{"formula": "monoclinic PbCdSn2Br8", "sg": "P2/m, monoclinic", "xc": "r2SCAN+rVV10", "energy above hull [meV/atom]": 57, "cohesive energy [eV/atom]": 2.82, "density [g/cm³]": 4.97, "formation energy with spin-orbit coupling [eV/atom]": -0.854}
{"formula": "calcite-type gallium borate", "xc": "r2SCANh", "electronic permittivity": 3.35, "lowest optical vibration at Γ [cm⁻¹]": 226, "highest vibration at Γ, with the longitudinal shift [cm⁻¹]": 1442}
{"formula": "trigonal GeInSbSe", "sg": "P3m1, trigonal", "case": "with the lattice vectors of GeGaSbSe", "xc": "EV93", "calculated band gap [eV]": 0.47}
{"formula": "orthorhombic FrCuPuSe3", "sg": "Cmcm, orthorhombic", "xc": "HSE06", "calculated band gap [eV]": 0.97}